{"formula": "Zn2YLaAs2O2", "sg": "P4mm", "case": "mobile holes (h⁺)", "xc": "r²SCAN + spin-orbit coupling", "remark": "The undoped crystal's own electrons and holes change the coefficient by 10 μV/K or more up to 10¹⁸ per cm³ at 900 K, and the second set's often at heavier doping and lower temperature too. Those values hang on the gap, and on giving electrons and holes the same relaxation time. r2SCAN usually makes a gap too narrow. HSE06 gives these bands a gap of 1.49 eV", "Seebeck coefficient at 600 K (doping 1e+18 per cm³) [μV/K]": 617, "Seebeck coefficient at 600 K (doping 1e+19 per cm³) [μV/K]": 421, "Seebeck coefficient at 600 K (doping 1e+20 per cm³) [μV/K]": 240, "Seebeck coefficient at 600 K (doping 1e+21 per cm³) [μV/K]": 89}
{"formula": "ZnBe2S3", "sg": "Fdd2", "case": "holes", "xc": "HSE06 + spin-orbit coupling", "Seebeck coefficient at 600 K (doping 1e+18 per cm³) [μV/K]": 670, "Seebeck coefficient at 600 K (doping 1e+19 per cm³) [μV/K]": 473, "Seebeck coefficient at 600 K (doping 1e+20 per cm³) [μV/K]": 281, "Seebeck coefficient at 600 K (doping 1e+21 per cm³) [μV/K]": 117}
{"formula": "GaZn2AgSe4", "sg": "I-42m", "case": "electrons as charge carriers", "xc": "HSE06 + spin-orbit coupling", "Seebeck coefficient at 600 K (doping 1e+18 per cm³) [μV/K]": -324, "Seebeck coefficient at 600 K (doping 1e+19 per cm³) [μV/K]": -146, "Seebeck coefficient at 600 K (doping 1e+20 per cm³) [μV/K]": -44}
{"formula": "ScAuCaSe3", "sg": "P21/m", "case": "electrons as charge carriers", "xc": "r²SCAN + spin-orbit coupling", "remark": "The undoped crystal's own electrons and holes change the coefficient by 10 μV/K or more up to 10²⁰ per cm³ at 300 K, up to 10²⁰ at 600 K and up to 10²⁰ at 900 K, and the second set's often at heavier doping and lower temperature too. Those values, of which some even have their sign reversed, hang on the gap, and on giving electrons and holes the same relaxation time. r2SCAN usually makes a gap too narrow. HSE06 gives these bands a gap of 0.18 eV", "Seebeck coefficient at 600 K (doping 1e+18 per cm³) [μV/K]": 15, "Seebeck coefficient at 600 K (doping 1e+19 per cm³) [μV/K]": 3, "Seebeck coefficient at 600 K (doping 1e+20 per cm³) [μV/K]": -84, "Seebeck coefficient at 600 K (doping 1e+21 per cm³) [μV/K]": -28}
{"formula": "SnAu2BaSe3S", "sg": "P1", "case": "mobile holes (h⁺)", "xc": "r²SCAN + spin-orbit coupling", "remark": "The undoped crystal's own electrons and holes change the coefficient by 10 μV/K or more up to 10¹⁸ per cm³ at 900 K, and the second set's often at heavier doping and lower temperature too. Those values hang on the gap, and on giving electrons and holes the same relaxation time. r2SCAN usually makes a gap too narrow. HSE06 gives these bands a gap of 1.29 eV", "Seebeck coefficient at 600 K (doping 1e+18 per cm³) [μV/K]": 529, "Seebeck coefficient at 600 K (doping 1e+19 per cm³) [μV/K]": 333, "Seebeck coefficient at 600 K (doping 1e+20 per cm³) [μV/K]": 149, "Seebeck coefficient at 600 K (doping 1e+21 per cm³) [μV/K]": 35}
{"formula": "pyrite-type cadmium peroxide", "case": "electrons as charge carriers", "xc": "HSE06 + spin-orbit coupling", "Seebeck coefficient at 600 K (doping 1e+18 per cm³) [μV/K]": -766, "Seebeck coefficient at 600 K (doping 1e+19 per cm³) [μV/K]": -568, "Seebeck coefficient at 600 K (doping 1e+20 per cm³) [μV/K]": -368, "Seebeck coefficient at 600 K (doping 1e+21 per cm³) [μV/K]": -162}
{"formula": "VAgBaS4", "sg": "P21/m", "case": "mobile holes (h⁺)", "xc": "r²SCAN + spin-orbit coupling", "remark": "The undoped crystal's own electrons and holes change the coefficient by 10 μV/K or more up to 10¹⁸ per cm³ at 900 K, and the second set's often at heavier doping and lower temperature too. Those values hang on the gap, and on giving electrons and holes the same relaxation time. r2SCAN usually makes a gap too narrow", "Seebeck coefficient at 600 K (doping 1e+18 per cm³) [μV/K]": 704, "Seebeck coefficient at 600 K (doping 1e+19 per cm³) [μV/K]": 506, "Seebeck coefficient at 600 K (doping 1e+20 per cm³) [μV/K]": 311, "Seebeck coefficient at 600 K (doping 1e+21 per cm³) [μV/K]": 135}
{"formula": "pyrochlore yttrium dititanate", "sg": "Fd-3m", "case": "electrons as charge carriers", "xc": "HSE06 + spin-orbit coupling", "Seebeck coefficient at 600 K (doping 1e+18 per cm³) [μV/K]": -693, "Seebeck coefficient at 600 K (doping 1e+19 per cm³) [μV/K]": -495, "Seebeck coefficient at 600 K (doping 1e+20 per cm³) [μV/K]": -305, "Seebeck coefficient at 600 K (doping 1e+21 per cm³) [μV/K]": -159}
{"formula": "SrSn2As2", "sg": "R-3m", "case": "holes", "xc": "r²SCAN + spin-orbit coupling", "remark": "The undoped crystal's own electrons and holes change the coefficient by 10 μV/K or more up to 10¹⁹ per cm³ at 300 K, up to 10²⁰ at 600 K and up to 10²⁰ at 900 K, and the second set's often at heavier doping and lower temperature too. Those values, of which some even have their sign reversed, hang on the gap, and on giving electrons and holes the same relaxation time. r2SCAN usually makes a gap too narrow. HSE06 gives these bands a gap of 0.03 eV", "Seebeck coefficient at 600 K (doping 1e+18 per cm³) [μV/K]": -84, "Seebeck coefficient at 600 K (doping 1e+19 per cm³) [μV/K]": -39, "Seebeck coefficient at 600 K (doping 1e+20 per cm³) [μV/K]": 126}
{"formula": "CdZnSe2", "sg": "I-42d", "case": "holes", "xc": "r²SCAN + spin-orbit coupling", "Seebeck coefficient at 600 K (doping 1e+18 per cm³) [μV/K]": 608, "Seebeck coefficient at 600 K (doping 1e+19 per cm³) [μV/K]": 411, "Seebeck coefficient at 600 K (doping 1e+20 per cm³) [μV/K]": 224, "Seebeck coefficient at 600 K (doping 1e+21 per cm³) [μV/K]": 93}
{"formula": "SnSrS2", "sg": "P21/c", "case": "mobile holes (h⁺)", "xc": "HSE06 + spin-orbit coupling", "Seebeck coefficient at 600 K (doping 1e+18 per cm³) [μV/K]": 499, "Seebeck coefficient at 600 K (doping 1e+19 per cm³) [μV/K]": 304, "Seebeck coefficient at 600 K (doping 1e+20 per cm³) [μV/K]": 137, "Seebeck coefficient at 600 K (doping 1e+21 per cm³) [μV/K]": 64}
{"formula": "TiGeTe4", "sg": "Cmc21", "case": "mobile holes (h⁺)", "xc": "r²SCAN + spin-orbit coupling", "remark": "The undoped crystal's own electrons and holes change the coefficient by 10 μV/K or more up to 10¹⁸ per cm³ at 300 K, up to 10¹⁹ at 600 K and up to 10²⁰ at 900 K, and the second set's often at heavier doping and lower temperature too. Those values hang on the gap, and on giving electrons and holes the same relaxation time. r2SCAN usually makes a gap too narrow", "Seebeck coefficient at 600 K (doping 1e+18 per cm³) [μV/K]": 45, "Seebeck coefficient at 600 K (doping 1e+19 per cm³) [μV/K]": 200, "Seebeck coefficient at 600 K (doping 1e+20 per cm³) [μV/K]": 194, "Seebeck coefficient at 600 K (doping 1e+21 per cm³) [μV/K]": 73}
{"formula": "PtGeS", "sg": "Pca21", "case": "electrons as charge carriers", "xc": "HSE06 + spin-orbit coupling", "Seebeck coefficient at 600 K (doping 1e+18 per cm³) [μV/K]": -529, "Seebeck coefficient at 600 K (doping 1e+19 per cm³) [μV/K]": -335, "Seebeck coefficient at 600 K (doping 1e+20 per cm³) [μV/K]": -165, "Seebeck coefficient at 600 K (doping 1e+21 per cm³) [μV/K]": -72}
{"formula": "Sn2Ru3Nb2", "sg": "R3m", "case": "electrons as charge carriers", "xc": "r²SCAN + spin-orbit coupling", "remark": "The undoped crystal's own electrons and holes change the coefficient by 10 μV/K or more up to 10¹⁸ per cm³ at 300 K, up to 10¹⁹ at 600 K and up to 10²⁰ at 900 K, and the second set's often at heavier doping and lower temperature too. Those values hang on the gap, and on giving electrons and holes the same relaxation time. HSE06 gives these bands a gap of 0.69 eV", "Seebeck coefficient at 600 K (doping 1e+18 per cm³) [μV/K]": -142, "Seebeck coefficient at 600 K (doping 1e+19 per cm³) [μV/K]": -248, "Seebeck coefficient at 600 K (doping 1e+20 per cm³) [μV/K]": -157, "Seebeck coefficient at 600 K (doping 1e+21 per cm³) [μV/K]": -42}
{"formula": "magnesium sulfide", "sg": "R3m", "case": "electrons as charge carriers", "xc": "HSE06 + spin-orbit coupling", "Seebeck coefficient at 600 K (doping 1e+18 per cm³) [μV/K]": -415, "Seebeck coefficient at 600 K (doping 1e+20 per cm³) [μV/K]": -77}
{"formula": "ordered Ge0.1875Si0.8125", "sg": "P1", "case": "electrons as charge carriers", "xc": "HSE06 + spin-orbit coupling", "Seebeck coefficient at 600 K (doping 1e+18 per cm³) [μV/K]": -592, "Seebeck coefficient at 600 K (doping 1e+19 per cm³) [μV/K]": -395, "Seebeck coefficient at 600 K (doping 1e+20 per cm³) [μV/K]": -207, "Seebeck coefficient at 600 K (doping 1e+21 per cm³) [μV/K]": -74}
{"formula": "arsenopyrite-type RuSbTe", "sg": "P21/c", "case": "electrons as charge carriers", "xc": "r²SCAN + spin-orbit coupling", "remark": "The undoped crystal's own electrons and holes change the coefficient by 10 μV/K or more up to 10¹⁸ per cm³ at 600 K and up to 10¹⁹ at 900 K, and the second set's often at heavier doping and lower temperature too. Those values, of which some even have their sign reversed, hang on the gap, and on giving electrons and holes the same relaxation time. r2SCAN usually makes a gap too narrow. HSE06 gives these bands a gap of 1.05 eV", "Seebeck coefficient at 600 K (doping 1e+18 per cm³) [μV/K]": -544, "Seebeck coefficient at 600 K (doping 1e+19 per cm³) [μV/K]": -548, "Seebeck coefficient at 600 K (doping 1e+20 per cm³) [μV/K]": -355, "Seebeck coefficient at 600 K (doping 1e+21 per cm³) [μV/K]": -177}
{"formula": "AlZnNa2F7 weberite", "case": "electrons as charge carriers", "xc": "HSE06 + spin-orbit coupling", "Seebeck coefficient at 600 K (doping 1e+18 per cm³) [μV/K]": -506, "Seebeck coefficient at 600 K (doping 1e+19 per cm³) [μV/K]": -310, "Seebeck coefficient at 600 K (doping 1e+20 per cm³) [μV/K]": -133}
{"formula": "ZrLu2O5", "sg": "Cmcm", "case": "mobile holes (h⁺)", "xc": "r²SCAN + spin-orbit coupling", "Seebeck coefficient at 600 K (doping 1e+18 per cm³) [μV/K]": 741, "Seebeck coefficient at 600 K (doping 1e+19 per cm³) [μV/K]": 543, "Seebeck coefficient at 600 K (doping 1e+20 per cm³) [μV/K]": 346, "Seebeck coefficient at 600 K (doping 1e+21 per cm³) [μV/K]": 156}
{"formula": "Cu2ZnTiS4", "sg": "I-42m", "case": "holes", "xc": "HSE06 + spin-orbit coupling", "Seebeck coefficient at 600 K (doping 1e+18 per cm³) [μV/K]": 746, "Seebeck coefficient at 600 K (doping 1e+19 per cm³) [μV/K]": 548, "Seebeck coefficient at 600 K (doping 1e+20 per cm³) [μV/K]": 352, "Seebeck coefficient at 600 K (doping 1e+21 per cm³) [μV/K]": 174}
{"formula": "Hg3SeS2", "sg": "Cmc21", "case": "electrons as charge carriers", "xc": "HSE06 + spin-orbit coupling", "Seebeck coefficient at 600 K (doping 1e+18 per cm³) [μV/K]": -161, "Seebeck coefficient at 600 K (doping 1e+19 per cm³) [μV/K]": -78}
{"formula": "ordered AgIn0.5Al0.5Se2", "sg": "I-4", "case": "mobile holes (h⁺)", "xc": "r²SCAN + spin-orbit coupling", "remark": "The undoped crystal's own electrons and holes change the coefficient by 10 μV/K or more up to 10¹⁸ per cm³ at 900 K, and the second set's often at heavier doping and lower temperature too. Those values hang on the gap, and on giving electrons and holes the same relaxation time. r2SCAN usually makes a gap too narrow. HSE06 gives these bands a gap of 1.57 eV", "Seebeck coefficient at 600 K (doping 1e+18 per cm³) [μV/K]": 691, "Seebeck coefficient at 600 K (doping 1e+19 per cm³) [μV/K]": 493, "Seebeck coefficient at 600 K (doping 1e+20 per cm³) [μV/K]": 303, "Seebeck coefficient at 600 K (doping 1e+21 per cm³) [μV/K]": 142}
{"formula": "tungsten trioxide", "sg": "Pbcm", "case": "electrons as charge carriers", "xc": "r²SCAN + spin-orbit coupling", "Seebeck coefficient at 600 K (doping 1e+18 per cm³) [μV/K]": -600, "Seebeck coefficient at 600 K (doping 1e+19 per cm³) [μV/K]": -402, "Seebeck coefficient at 600 K (doping 1e+20 per cm³) [μV/K]": -208, "Seebeck coefficient at 600 K (doping 1e+21 per cm³) [μV/K]": -47}
{"formula": "BaPd(SO4)2", "sg": "C2/m", "case": "electrons", "xc": "r²SCAN + spin-orbit coupling", "Seebeck coefficient at 600 K (doping 1e+18 per cm³) [μV/K]": -766, "Seebeck coefficient at 600 K (doping 1e+19 per cm³) [μV/K]": -568, "Seebeck coefficient at 600 K (doping 1e+20 per cm³) [μV/K]": -368, "Seebeck coefficient at 600 K (doping 1e+21 per cm³) [μV/K]": -162}